First-principles data

Crystal	Symmetry	Case	Functional	Remark	Formation energy of a close antisite pair [eV]
orthorhombic Ho3ReB7 (holmium rhenium boride)	No. 63	(Ho_Re + Re_Ho) defect complex, charge: 0	r2SCAN meta-GGA	-	5.10
α-Nb2C	No. 62	(C_Nb + Nb_C) defect complex, charge: 0	r2SCAN meta-GGA	ends as another defect, in which an exchanged atom lies far from the site that it was given	11.45
orthorhombic SrSc2O4 (strontium scandium oxide)	No. 62	(Sc_Sr + Sr_Sc) defect complex, charge: 0	r2SCAN meta-GGA	ends as another defect, in which an exchanged atom lies far from the site that it was given	2.67
rhombohedral Sr3YRhO6 (strontium yttrium rhodium oxide)	No. 167	(Sr_Y + Y_Sr) defect complex, charge: 0	r2SCAN meta-GGA	-	1.46